Simulation summary

r2SCAN+rVV10 run on V2MoSe6 (P63/mmc) finished: calculated density = 6.01 g/cm3, decomposition energy ΔEd (compound minus competing phases) = 14 meV per atom, energy of cohesion = 4.37 eV/atom, total density of states (TDOS) at EF = 0.30 per eV per atom
r2SCAN+rVV10 run on rock-salt PbTe (Fm-3m), neutral Pb vacancy, Pb-rich finished: unrelaxed defect formation energy = 2.29 eV, net moment change = 0.0 μ_B
r2SCAN shifted to the HSE06 gap run on TeSe3O9 (Cc) finished: 589 nm refractive index along an indicatrix axis inclined at 4° to a = 2.01, RI at 589 nm (along b) = 2.08, refractive index at 589 nm approximately along c* = 2.09
r2SCAN+rVV10 run on RhBi2 (P-1) finished: reflectance (λ = 450 nm) = 50 %, reflectance (λ = 550 nm) = 51 %, reflectance (λ = 633 nm) = 53 %, reflectance (λ = 650 nm) = 53 %